Computed values

r²SCAN gives Cu2SiSe3 [P-1] a ρ_calc of 4.85 g cm⁻³, an energy relative to the most stable decomposition products of 103 meV/atom and a cohesive energy per atom of 3.61 eV/atom. In the lab, Cu2SiSe3 (β, monoclinic, Cc) shows a density of 5.15 g/cm³. r²SCAN predicts that orthorhombic Au2Al [No. 62] has a ρ_calc of 14.14 g cm⁻³, a cohesive energy per atom of 3.80 eV/atom and a DOS at EF of 0.20 per eV per atom. r2SCAN+rVV10 predicts that orthorhombic RbPd2As2 [No. 62] has a ρ_calc of 6.12 g cm⁻³, an energy relative to the most stable decomposition products of 12 meV/atom, a cohesive energy per atom of 3.67 eV/atom and a DOS at EF of 0.31 per eV per atom. r²SCAN predicts that rhombohedral Ra2PaSbO6 [No. 146] has a ρ_calc of 8.44 g cm⁻³ and a cohesive energy per atom of 5.76 eV/atom. r2SCAN+rVV10 gives Hg(IO3)2 [P-3] a ρ_calc of 7.32 g cm⁻³, an energy relative to the most stable decomposition products of 51 meV/atom and a cohesive energy per atom of 2.65 eV/atom. GGA-PBE predicts that Cs2CdCl4 [P21/m] has a ρ_calc of 3.06 g cm⁻³, an energy relative to the most stable decomposition products of 3 meV/atom and a cohesive energy per atom of 2.81 eV/atom. r2SCAN+U predicts that tetragonal Sm2MnO4 [No. 139] has a ρ_calc of 7.26 g cm⁻³ and an energy relative to the most stable decomposition products of 104 meV/atom. r²SCAN gives monoclinic Ga2GeO5 [No. 15] a ρ_calc of 6.24 g cm⁻³, an energy relative to the most stable decomposition products of 28 meV/atom and a cohesive energy per atom of 4.93 eV/atom. In the lab, Ga2GeO5 (Pnnm) shows a density of 4.98 g/cm³. r²SCAN gives orthorhombic Sr2PdO3 [No. 71] a ρ_calc of 6.05 g cm⁻³ and a cohesive energy per atom of 4.98 eV/atom. Experiment gives Sr2PdO3 (Immm) a density of 6.06 g/cm³ (X-ray density, X-ray powder diffraction). GGA-PBEsol gives antifluorite Na2Te (-1.6% (001) biaxial strain) a ρ_calc of 3.102 g cm⁻³, an average nearest-neighbor distance of 3.114 Å, a smallest first-neighbour distance of tellurium of 3.114 Å, a maximum first-shell bond length around tellurium of 3.114 Å and an out-of-plane strain ε⊥ for the (001) orientation of 1.265 %. In the lab, unstrained Na2Te (Fm-3m) shows a density of 2.9 g/cm³. GGA-PBEsol gives hexagonal Sc2MoB6 [No. 191] a ρ_calc of 5.06 g cm⁻³ and a DOS at EF of 0.12 per eV per atom. r2SCAN+rVV10 gives RbAuBr3 [C2/m] a ρ_calc of 5.33 g cm⁻³, an energy relative to the most stable decomposition products of -8 meV/atom and a cohesive energy per atom of 2.76 eV/atom.